DFT results

When MnGa2O4 [Fd-3m] is calculated with PBE+U, the magnetic moment per formula unit is 0.00 μB.

When Ir2PbO6 [No. 162] is calculated with DFT-r2SCAN, the magnetic moment per formula unit is 2.02 μB.

We ran DFT-PBE on Pu2PTe [No. 166] and found that its magnetic moment per formula unit is 10.90 μB.

When Co2CeGeSi [No. 107] is calculated with DFT-r2SCAN, the magnetic moment per formula unit is 0.70 μB.

When Au3CaSi [No. 129] is calculated with DFT-r2SCAN, the magnetic moment per formula unit is 0.00 μB.

We ran DFT-r2SCAN on PtLa2C [No. 63] and found that its magnetic moment per formula unit is 0.00 μB.

We ran DFT-r2SCAN on Ni2Pt3PdFe3 [No. 8] (remark: another spin order may be lower) and found that its magnetic moment per formula unit is 12.51 μB.

When Rb3MgNi2F9 [P63/mmc] is calculated with PBE+U (remark: another spin order may be lower), the magnetic moment per formula unit is 4.00 μB.

When ScSb3S6 [C2/m] is calculated with r²SCAN+rVV10, the magnetic moment per formula unit is 0.00 μB.

We ran DFT-PBEsol on In3Ag2CuY3 [No. 189] and found that its magnetic moment per formula unit is 0.00 μB.

When HgPtC2N2 [No. 71] is calculated with r²SCAN+D4, the magnetic moment per formula unit is 0.00 μB.

When stannite-type ZnAg2GeS4 is calculated with DFT-r2SCAN, the magnetic moment per formula unit is 0.00 μB.